Compound & Space group & Theory & Result \\
\hline
Sc3GaO & Cmcm & PBEsol & cell volume 324.0 Å³; number of atoms in the cell 20; volume per atom 16.20 Å³ \\
orthorhombic RbLiSiP2 & Cccm, #66 & r2SCAN+rVV10 & conventional cell volume 454.4 Å³; number of atoms in the cell 20 \\
hexagonal Cr2MoVN4 (chromium molybdenum vanadium nitride) & P-6m2, #187 & r2SCAN & cell volume V (8 atoms) 69.48 Å³ \\
zinc-blende AlP & F-43m & PET-MAD-S 1.6 (machine-learned potential) & cell volume (8 atoms) 164.2 Å³ \\
tetragonal HfSiO4 (hafnium orthosilicate) & I-4m2, #119 & PET-MAD-S 1.6+D3(BJ) (machine-learned potential) & volume of the conventional unit cell (Z = 2) 134.5 Å³; volume per atom 11.21 Å³ \\
orthorhombic Ta-Co compound TaCo & Cmcm, #63 & MACE-MPA-0 (machine-learned potential) & unit cell volume 113.9 Å³; number of atoms in the cell 8 \\
tetragonal YAsSb & P4/nmm, #129 & PBEsol & unit cell volume 144.3 Å³; number of formula units Z 2 \\
trigonal MoGeSi & P3_212, #153 & r2SCAN & unit cell volume 127.4 Å³; number of formula units Z 3; volume per atom 14.15 Å³ \\
tetragonal Mn-Ru-Al compound MnRuAl & P4/nmm, #129 & r2SCAN & conventional cell volume (Z = 2) 74.23 Å³ \\
orthorhombic MgZnTe2 (magnesium zinc telluride) & Cmmm, #65 & PBE & unit cell volume 536.3 Å³; number of formula units Z 4; volume per atom 33.52 Å³ \\
fluorite CdF2 & Fm-3m & HSE06 & unit-cell volume (12 atoms) 159.0 Å³ \\
orthorhombic Ta2WB4 (tantalum tungsten boride) & Immm, #71 & PBE & volume of the conventional unit cell 143.2 Å³; number of formula units Z 2 \\
cubic Be-Zn compound Be5Zn & F-43m, #216 & r2SCAN & volume of the unit cell 215.5 Å³; number of atoms in the cell 24 \\
rhombohedral In2Ga2AlP5 (indium gallium aluminum phosphide) & R3m, #160 & PET-MAD-S 1.6 (machine-learned potential) & unit cell volume (hexagonal axes) 673.5 Å³; number of formula units Z 3 \\
rhombohedral La-Ir compound LaIr3 & R-3m, #166 & optB86b-vdW & conventional cell volume (hexagonal axes) 664.9 Å³; number of atoms in the cell 36 \\
tetragonal Sc4GeS3 & I4/mmm, #139 & r2SCAN & conventional cell volume 296.6 Å³; number of atoms in the cell 16 \\
monoclinic Tl2MoSe4 (thallium molybdenum selenide) & P2_1/c, #14 & r2SCAN & cell volume (Z = 4) 889.6 Å³ \\
rhombohedral Pd-Cu-Li compound PdCu2Li2 & R-3m, #166 & r2SCAN & conventional cell volume (hexagonal axes) 185.6 Å³; number of formula units Z 3; volume per atom 12.37 Å³ \\
Mg4In14Sb17 & Cm & r2SCAN+rVV10 & unit-cell volume (70 atoms) 2370 Å³; volume per atom 33.86 Å³ \\
monoclinic ordered Al0.25In0.125Ga0.625As0.875Sb0.125 & Pm, #6 & MACE-MPA-0 (machine-learned potential) & unit cell volume 400.6 Å³; number of atoms in the cell 16 \\
triclinic C2Cl16Si6 & P-1, #2 & HSE06+D3(BJ) & cell volume (24 atoms) 581.3 Å³ \\
tetragonal Na-Pd compound NaPd4 & I4/m, #87 & r2SCAN & unit cell volume (10 atoms) 155.1 Å³ \\
monoclinic Y2PbTe4 (yttrium lead telluride) & C2/m, #12 & PBEsol & volume of the conventional unit cell (14 atoms) 491.5 Å³; volume per atom 35.11 Å³ \\
double perovskite Ba2MnMoO6 & - & r2SCAN & volume of the conventional unit cell 548.7 Å³; number of atoms in the cell 40 \\
SrLa2Cu2O6 & I4/mmm & PBEsol & unit cell volume (22 atoms) 288.3 Å³; volume per atom 13.10 Å³ \\
Ba2InPb & Amm2 & r2SCAN+rVV10 & unit-cell volume 326.6 Å³; number of atoms in the cell 8 \\
monoclinic ZnCd5S4Se2 & Cm, #8 & AM05 & unit cell volume 608.6 Å³; number of formula units Z 2 \\
cubic MgCoO2 (magnesium cobalt oxide) & Fd-3m, #227 & r2SCAN+U & unit cell volume 607.4 Å³; number of atoms in the cell 64 \\
rhombohedral Ca2Ni3F15 (calcium nickel fluoride) & R3, #146 & r2SCAN+U & volume of the conventional unit cell (hexagonal axes) 753.0 Å³; number of atoms in the cell 60 \\
monoclinic Ba2GeO3 & P2_1/c, #14 & r2SCAN+rVV10 & cell volume 452.9 Å³; number of atoms in the cell 24; volume per atom 18.87 Å³ \\
monoclinic AgNbO3 (silver niobium oxide) & P2_1/c, #14 & SevenNet-0 (machine-learned potential) & volume of the conventional unit cell 256.7 Å³; number of formula units Z 4 \\
Sr2CoSbO6 & P-1 & r2SCAN & unit cell volume 123.9 Å³; number of formula units Z 1 \\